Within DFT (r2SCAN), tetragonal AlGaAg2Sr in #129 is found to have an energy above hull of 84 meV/atom, a cohesive energy of 3.06 eV/atom, a states at Fermi level of 0.49 per eV per atom, an unenhanced Sommerfeld coefficient of 5.80 mJ/(mol K²) and a density of 6.03 g/cm³. orthorhombic ZnIr4B3 in #47 was studied in DFT (r2SCAN), where its energy above hull equals 3 meV/atom, its cohesive energy equals 6.37 eV/atom, its states at Fermi level equals 0.27 per eV per atom, its unenhanced Sommerfeld coefficient equals 5.12 mJ/(mol K²), its density equals 15.66 g/cm³ and its formation energy with spin-orbit coupling equals -0.276 eV/atom. Within r²SCAN+rVV10, amorphous La70Hf30 oxide (remark: a learned potential made the glass) is found to have a vibrational entropy at 300 K of 3.01 k_B per atom and a zero-point energy of 53.6 meV/atom. Within DFT (r2SCAN), monoclinic Ni5Si3 in #15 is found to have an energy above hull of 27 meV/atom, a cohesive energy of 5.15 eV/atom, a states at Fermi level of 0.49 per eV per atom, an unenhanced Sommerfeld coefficient of 9.12 mJ/(mol K²) and a density of 7.02 g/cm³. BaMn4O8 in I4/m was studied in DFT (r2SCAN), where its energy above hull equals 61 meV/atom, its cohesive energy equals 5.13 eV/atom, its states at Fermi level equals 0.20 per eV per atom, its unenhanced Sommerfeld coefficient equals 6.0 mJ/(mol K²) and its density equals 5.68 g/cm³. As measured, BaMn4O8 (hollandite) has a density of 4.9 g/cm³. Within DFT (r2SCAN), orthorhombic InPdSr in #62 is found to have a vibrational entropy (50 K) of 22.2 J/(mol K), a vibrational entropy (100 K) of 58.8 J/(mol K), a vibrational entropy (200 K) of 105.9 J/(mol K), a vibrational entropy (298 K) of 135.0 J/(mol K), a vibrational entropy (600 K) of 186.6 J/(mol K) and a vibrational entropy (1000 K) of 224.7 J/(mol K). Within r²SCAN+rVV10, Yb2S3 in Ia-3 is found to have an energy above hull of 89 meV/atom, a cohesive energy of 4.78 eV/atom, a states at Fermi level of 0.36 per eV per atom, an unenhanced Sommerfeld coefficient of 4.20 mJ/(mol K²), a density of 6.05 g/cm³ and a formation energy with spin-orbit coupling of -2.075 eV/atom. In the lab, Yb2S3 (phase not stated) shows a density of 6.04 g/cm³ (X-ray). Within PBEsol+DMFT, hexagonal Ti4GeC2P in #187 (-1% [11-20] uniaxial strain) is found to have an electronic heat capacity coefficient γ of 7.144 mJ/(mol K²). Within r²SCAN+U, monoclinic CoAgLiCl6 in #15 is found to have an energy above hull of 90 meV/atom, a states at Fermi level of 0.36 per eV per atom, an unenhanced Sommerfeld coefficient of 7.65 mJ/(mol K²) and a density of 3.39 g/cm³. Within r²SCAN+rVV10, tetragonal La5SrTe8 in #82 is found to have an energy above hull of 1 meV/atom, a cohesive energy of 4.98 eV/atom, a states at Fermi level of 0.60 per eV per atom, an unenhanced Sommerfeld coefficient of 19.9 mJ/(mol K²), a density of 6.56 g/cm³ and a formation energy with spin-orbit coupling of -1.892 eV/atom. Cr2CoC in Pnma was studied in DFT (r2SCAN), where its energy above hull equals 82 meV/atom, its cohesive energy equals 4.75 eV/atom, its states at Fermi level equals 0.40 per eV per atom, its unenhanced Sommerfeld coefficient equals 3.72 mJ/(mol K²) and its density equals 7.26 g/cm³. Within PBEsol+DMFT, orthorhombic V2SSe3 in #31 (at the lattice parameters of Sn2SSe3) is found to have an electronic heat capacity coefficient γ of 117.00 mJ/(mol K²). orthorhombic HgMg2S3 in #43 was studied in DFT (r2SCAN), where its vibrational entropy (50 K) equals 30.0 J/(mol K), its vibrational entropy (100 K) equals 68.4 J/(mol K), its vibrational entropy (200 K) equals 136.8 J/(mol K), its vibrational entropy (298 K) equals 187.8 J/(mol K), its vibrational entropy (600 K) equals 286.2 J/(mol K) and its vibrational entropy (1000 K) equals 361.8 J/(mol K). Within PBEsol+DMFT, cubic RuCo3V4 in #229 is found to have an electronic heat capacity coefficient γ of 121.12 mJ/(mol K²). Within DFT (r2SCAN), tetragonal Au2AgBa5 in #140 is found to have an energy above hull of 24 meV/atom, a cohesive energy of 2.95 eV/atom, a states at Fermi level of 0.77 per eV per atom, an unenhanced Sommerfeld coefficient of 14.56 mJ/(mol K²), a density of 6.21 g/cm³ and a formation energy with spin-orbit coupling of -0.468 eV/atom. Within PBEsol+DMFT, rhombohedral InTi3S6 in #148 is found to have an electronic heat capacity coefficient γ of 11.18 mJ/(mol K²). Bi2Pt in Fm-3m was studied in PET-OMAD-S (machine-learned potential), where its lowest optical phonon at the zone centre (negative if imaginary) equals 95.45 cm⁻¹, its mean linear thermal expansion coefficient at 300 K equals 13.22 10⁻⁶/K, its mean Grüneisen parameter at 300 K equals 2.161, its heat capacity at constant pressure at 300 K equals 75.72 J/(mol K) and its entropy at 298.15 K equals 151.62 J/(mol K). As measured, Bi2Pt (α) has a linear thermal expansion coefficient of 11 10⁻⁶/K (293 K). Within PBEsol+DMFT, tetragonal VZrSb in #139 is found to have an electronic heat capacity coefficient γ of 5.160 mJ/(mol K²). orthorhombic PtCo5 in #65 was studied in PBEsol+DMFT, where its electronic heat capacity coefficient γ equals 85.26 mJ/(mol K²). orthorhombic MoVTi2N2 in #44 was studied in PBEsol+DMFT, where its electronic heat capacity coefficient γ equals 12.276 mJ/(mol K²). CaLaIr4Si4 in P4/mmm was studied in DFT (r2SCAN), where its energy above hull equals 4 meV/atom, its cohesive energy equals 6.39 eV/atom, its states at Fermi level equals 0.31 per eV per atom, its unenhanced Sommerfeld coefficient equals 7.4 mJ/(mol K²), its density equals 10.26 g/cm³ and its formation energy with spin-orbit coupling equals -1.052 eV/atom. Ta2Mo4Ga3C3 in C2/c was studied in DFT (r2SCAN), where its energy above hull equals 68 meV/atom, its cohesive energy equals 6.10 eV/atom, its states at Fermi level equals 0.62 per eV per atom, its unenhanced Sommerfeld coefficient equals 17.4 mJ/(mol K²), its density equals 10.11 g/cm³ and its formation energy with spin-orbit coupling equals -0.278 eV/atom. orthorhombic Pt5Pd2Sb in #55 was studied in DFT (r2SCAN), where its energy above hull equals 39 meV/atom, its cohesive energy equals 5.04 eV/atom, its states at Fermi level equals 0.78 per eV per atom, its unenhanced Sommerfeld coefficient equals 14.64 mJ/(mol K²), its density equals 17.27 g/cm³ and its formation energy with spin-orbit coupling equals -0.131 eV/atom. Within PBEsol+DMFT, Ta5Ti3 in Im-3m (on the lattice of Ta5W3) is found to have an electronic heat capacity coefficient γ of 36.424 mJ/(mol K²). monoclinic CrGeSe4 in #12 was studied in r²SCAN+rVV10, where its energy above hull equals 90 meV/atom, its cohesive energy equals 3.51 eV/atom, its states at Fermi level equals 0.43 per eV per atom, its unenhanced Sommerfeld coefficient equals 6.12 mJ/(mol K²) and its density equals 5.60 g/cm³. Within r²SCAN+rVV10, Ga0.79Si0.21O1.605 glass (remark: a learned potential made the glass) is found to have a vibrational entropy at 300 K of 2.15 k_B per atom and a zero-point energy of 79.3 meV/atom. Within DFT (r2SCAN), monoclinic ZrRhSr2O6 in #12 is found to have an energy above hull of 0.0 meV/atom, a cohesive energy of 5.91 eV/atom, a states at Fermi level of 0.38 per eV per atom, an unenhanced Sommerfeld coefficient of 8.9 mJ/(mol K²) and a density of 5.98 g/cm³. tetragonal AuCs2Br5 in #107 was studied in r²SCAN+rVV10, harmonic, where its ratio of the lowest phonon gap's upper edge to its lower (1 if there is no gap) by r2SCAN equals 1.1, its zero-point energy by r2SCAN equals 16.5 meV per atom and its vibrational entropy at 298 K by r2SCAN equals 412.0 J/(mol K). Within DFT (r2SCAN), tetragonal GaBaAsF in #129 is found to have an energy above hull of 93 meV/atom, a cohesive energy of 4.14 eV/atom, a states at Fermi level of 0.16 per eV per atom, an unenhanced Sommerfeld coefficient of 1.56 mJ/(mol K²) and a density of 5.56 g/cm³. CrSi2-type Sn2Hf was studied in DFT (r2SCAN), where its energy above hull equals 0.0 meV/atom, its cohesive energy equals 4.56 eV/atom, its states at Fermi level equals 0.38 per eV per atom, its unenhanced Sommerfeld coefficient equals 2.70 mJ/(mol K²), its density equals 10.34 g/cm³ and its formation energy with spin-orbit coupling equals -0.262 eV/atom. Within PBEsol+DMFT, Ni4Sn in R-3m is found to have an electronic heat capacity coefficient γ of 80.50 mJ/(mol K²). tetragonal Co2CaSi2 in #139 was studied in DFT (r2SCAN), where its heat capacity at constant pressure at 300 K equals 110.5 J/(mol K), its specific heat at 300 K equals 0.517 J/(g K) and its electrons part of heat capacity equals 1.5 J/(mol K).